Simulation summary

formula  space group  system  functional  result
cubic PtP2 (100)/tetragonal InGaAs2 (100) [zincblende (110)] interface, fit 4  -  -  r2SCAN+rVV10  ideal work of separation 1.44 J m-2; minimum interfacial distance 2.33 Å; potential step due to the interface dipole 0.491 eV
ScBiS3  R3c, No. 161  electrons  HSE06 with spin–orbit coupling  maximum S²σ/τ at 300 K for abs(S) ≥ 100 μV/K 5.1 ×10¹⁰ W/(m K² s)